compound	space group	theory	remark	result
I4/mmm In(101) on Fd-3m ZnAl2O4(111)	-	r2SCAN+rVV10 with HSE06 band edges	this method failed a lab check: a barrier's change between two metals on one substrate	electron barrier 2.29 eV; hole barrier 3.75 eV
Mg₃(AsO₄)₂·8H₂O	C2/m, no. 12	r2SCAN+rVV10	-	electrons per atom (filled shells, H 1s) 0.4; band centre from the valence band top (filled shells, H 1s) -6.61 eV; electrons per atom (filled shells, As 4s) 0.5; band centre from the valence band top (filled shells, As 4s) -7.80 eV; electrons per atom (filled shells, As 4p) 1.2; band centre from the valence band top (filled shells, As 4p) -4.07 eV